Formula & Space group & System & Functional & Remark & Result \\
\hline
hexagonal VPdS$_2$ & P$\bar{6}$m2, No. 187 & - & PBEsol+DMFT & - & largest lasting magnetic moment of any d shell in the paramagnetic regime 0.313 μB; largest unscreened (instantaneous) d-shell local moment 1.816 μB; ratio of the quasiparticle effective mass to the band mass 1.316 \\
cubic Ba$_2$RhZnSe$_6$ & Fm$\bar{3}$m, No. 225 & - & PBEsol+DMFT & - & largest lasting magnetic moment of any d shell in the paramagnetic regime 0.241 μB; largest unscreened (instantaneous) d-shell local moment 1.220 μB; ratio of the quasiparticle effective mass to the band mass 1.074 \\
tetragonal CuNi$_2$Co & P4/mmm, No. 123 & - & PBEsol+DMFT & - & largest lasting magnetic moment of any d shell in the paramagnetic regime 1.522 μB; largest unscreened (instantaneous) d-shell local moment 1.811 μB \\
Mn$_7$YO$_{12}$ & Im-3 & neutral vacancy on the Mn sublattice (4-fold site), 40-atom cell & PBEsol+DMFT & not the ground state & largest lasting magnetic moment of any d shell in the paramagnetic regime 3.999 μB; largest unscreened (instantaneous) d-shell local moment 4.076 μB \\
rhombohedral Mn$_3$GaVSe$_8$ & R3m, No. 160 & biaxially strained by -1% in the (0001) plane & PBEsol+DMFT & - & largest lasting magnetic moment of any d shell in the paramagnetic regime 2.220 μB; largest unscreened (instantaneous) d-shell local moment 2.709 μB \\
TiCo4Ni3 & I4/mmm & at 9 GPa & PBEsol+DMFT & - & largest lasting magnetic moment of any d shell in the paramagnetic regime 0.672 μB; largest unscreened (instantaneous) d-shell local moment 1.612 μB; ratio of the quasiparticle effective mass to the band mass 2.094 \\
monoclinic Nb$_2$TaW$_6$ & C2/m, No. 12 & - & PBEsol+DMFT & - & largest lasting magnetic moment of any d shell in the paramagnetic regime 0.000 μB; largest unscreened (instantaneous) d-shell local moment 1.701 μB; ratio of the quasiparticle effective mass to the band mass 1.020 \\
tetragonal Rh$_2$Co$_3$ & I4/mmm, No. 139 & - & PBEsol+DMFT & - & largest lasting magnetic moment of any d shell in the paramagnetic regime 0.932 μB; largest unscreened (instantaneous) d-shell local moment 1.665 μB; ratio of the quasiparticle effective mass to the band mass 2.258 \\